Computed values

Sr2NiCuSb2 [P-6m2] was studied in PBEsol+DMFT, where its γ equals 15.696 mJ/(mol K²).
face-centered cubic Co was studied in r²SCAN, where its ΔE_hull equals 6 meV atom⁻¹, its atomisation energy per atom equals 4.73 eV atom⁻¹, its DOS(EF) equals 0.62 per eV per atom, its band-structure Sommerfeld coefficient γ_band equals 1.46 mJ/(mol K²) and its mass density equals 9.03 g cm⁻³. Measurements on it find a cohesive energy of 440 kJ/mol, or 4.56 eV per atom (fcc, heat of atomization at 298 K) and a density of 8.8 g/cm³ (fcc, 298 K). Measurements on Co (P63/mmc) find a Sommerfeld coefficient of 4.73 mJ/(mol K²) (low-temperature specific heat).
Bi2MnTe4 [R-3m] was studied in r2SCAN+rVV10, where its molar heat capacity at constant volume at 50 K equals 104.3 J/(mol K), its molar heat capacity at constant volume at 100 K equals 150.5 J/(mol K), its molar heat capacity at constant volume at 200 K equals 168.0 J/(mol K), its molar heat capacity at constant volume at 298 K equals 171.5 J/(mol K), its molar heat capacity at constant volume at 600 K equals 173.6 J/(mol K) and its molar heat capacity at constant volume at 1000 K equals 174.3 J/(mol K).
Within r²SCAN, Sc2MoRu3 [Cmmm] is found to have a ΔE_hull of 22 meV atom⁻¹, an atomisation energy per atom of 5.86 eV atom⁻¹, a DOS(EF) of 0.37 per eV per atom, a band-structure Sommerfeld coefficient γ_band of 5.22 mJ/(mol K²) and a mass density of 8.60 g cm⁻³.